Computed values

Q: What does r2SCAN+U give for Mg2Co3O8 (P-1)?
A: The density is 4.66 g/cm³ and the energy above competing phases is 90 meV/atom.